According to LDA, Ir has a unit cell volume of 55.06 Å³ and a number of atoms in the cell of 4.
According to PET-OMAD-S (machine-learned potential), AuK3SeS (R3c) has a conventional cell volume (hexagonal axes) of 1168 Å³ and a number of atoms in the cell of 36.
According to r²SCAN, Be3As2 (P-4m2) has a volume of the unit cell of 73.45 Å³ and a number of formula units Z of 1.
At the GGA-PBE level, GdKSeTe (R3m) shows a unit-cell volume (hexagonal axes) of 400.5 Å³, a number of formula units Z of 3 and a volume per atom of 33.38 Å³.